DFT results

Task: estimate the DFT-PBEsol result for BeMg3S4 (space group I-42m).
Answer: unit cell volume (Z = 2) 322.7 Å³

Task: estimate the DFT-r2SCAN result for hexagonal Hf$_{2}$CdC (space group P6$_{3}$/mmc, no. 194).
Answer: cell volume V 140.3 Å³, number of formula units Z 2 and volume per atom 17.54 Å³

Task: estimate the PBE+U result for monoclinic RbAg$_{7}$Fe$_{2}$O$_{6}$ (space group C2/m, no. 12).
Answer: conventional cell volume 530.9 Å³ and number of atoms in the cell 32

Task: estimate the DFT-PBE result for monoclinic Sn$_{4}$Ge$_{3}$ (space group C2/m, no. 12).
Answer: volume of the unit cell (Z = 2) 357.2 Å³

Task: estimate the PW91 result for cubic Li$_{3}$SrGaTe$_{4}$ (space group P$\bar{4}$3m, no. 215).
Answer: volume of the conventional unit cell 288.8 Å³ and number of atoms in the cell 9

Task: estimate the WC result for hexagonal ZrMoN$_{2}$ (space group P$\bar{6}$m2, no. 187).
Answer: volume of the unit cell 50.80 Å³ and number of atoms in the cell 4

Q: What does DFT-PBEsol give for triclinic Ta$_{3}$NbO$_{6}$ (space group P$\bar{1}$, no. 2)?
A: The unit cell volume is 269.4 Å³, the number of atoms in the cell is 20 and the volume per atom is 13.47 Å³.

Q: What does DFT-r2SCAN give for monoclinic CsNi(CN)$_{3}$ (space group C2, no. 5)?
A: The volume of the conventional unit cell is 358.7 Å³ and the number of formula units Z is 2.

Task: estimate the MEAM (force field) result for rhombohedral PdNi (space group R$\bar{3}$m, no. 166).
Answer: cell volume V (hexagonal axes, 6 atoms) 79.11 Å³ and volume per atom 13.19 Å³

Q: What does PET-OMat-S (machine-learned potential) give for orthorhombic CaPdP (space group Amm2, no. 38)?
A: The conventional cell volume (Z = 2) is 122.6 Å³.

Task: estimate the DFT-PBEsol result for rhombohedral BeZnSeTe (space group R3m, no. 160).
Answer: unit cell volume (hexagonal axes, 12 atoms) 265.7 Å³

Task: estimate the r2SCAN+rVV10 result for triclinic RbKNa$_{2}$Bi$_{2}$Si$_{2}$O$_{7}$(CO$_{3}$)$_{2}$ (space group P1, no. 1).
Answer: cell volume V 305.7 Å³, number of atoms in the cell 23 and volume per atom 13.29 Å³

Q: What does DFT-r2SCAN give for FeCrO4 (space group Cmcm)?
A: The cell volume V is 282.0 Å³, the number of formula units Z is 4 and the volume per atom is 11.75 Å³.

Q: What does DFT-r2SCAN give for monoclinic Ba$_{5}$SrMg$_{2}$Si$_{4}$O$_{16}$ (space group P2, no. 3)?
A: The volume of the conventional unit cell is 781.2 Å³, the number of atoms in the cell is 56 and the volume per atom is 13.95 Å³.

Task: estimate the r2SCAN+rVV10 result for tetragonal LaRuAsO (space group P4/nmm, no. 129).
Answer: unit cell volume (8 atoms) 143.7 Å³

Task: estimate the DFT-r2SCAN result for Y6Ni16Ge7 (space group Fm-3m).
Answer: cell volume V (Z = 4) 1675 Å³